Computed values

PBEsol + SOC run on BaPtP in No. 198 finished: rms Fermi velocity √⟨v_F²⟩ = 0.24 ×10⁶ m/s, logarithmic average phonon frequency ω_log = 16 meV, Allen–Dynes root-mean-square phonon frequency ω2 = 22 meV, λ⟨ω²⟩ = 170 meV², median phonon energy weighted by α²F(ω)/ω = 14 meV, highest phonon energy ħω_max = 44 meV
PBEsol run on Zr₂Ni₃P₃ in No. 62 finished: rms Fermi velocity √⟨v_F²⟩ = 0.23 ×10⁶ m/s, logarithmic average phonon frequency ω_log = 22 meV, Allen–Dynes root-mean-square phonon frequency ω2 = 27 meV, λ⟨ω²⟩ = 250 meV², median phonon energy weighted by α²F(ω)/ω = 20 meV, highest phonon energy ħω_max = 55 meV
r²SCAN run on α-Ta5Si3 in I4/mcm finished: rms Fermi velocity √⟨v_F²⟩ = 0.55 ×10⁶ m/s, spin-summed Fermi-level DOS = 0.32 per eV per atom, λep = 0.33, transport EPC parameter = 0.33, phonon energy at which the cumulative transport electron-phonon coupling reaches half its total = 17 meV, energy below which phonons contribute half of the electrical resistivity at 77 K = 16 meV
r²SCAN run on Li3Pb in Fm-3m finished: rms Fermi velocity √⟨v_F²⟩ = 0.88 ×10⁶ m/s, logarithmic average phonon frequency ω_log = 12 meV, Allen–Dynes root-mean-square phonon frequency ω2 = 23 meV, λ⟨ω²⟩ = 260 meV², median phonon energy weighted by α²F(ω)/ω = 7.7 meV, highest phonon energy ħω_max = 45 meV
r²SCAN run on CaZn₂ in No. 74 finished: rms Fermi velocity √⟨v_F²⟩ = 0.62 ×10⁶ m/s, logarithmic average phonon frequency ω_log = 12 meV, Allen–Dynes root-mean-square phonon frequency ω2 = 15 meV, λ⟨ω²⟩ = 82 meV², median phonon energy weighted by α²F(ω)/ω = 13 meV, highest phonon energy ħω_max = 26 meV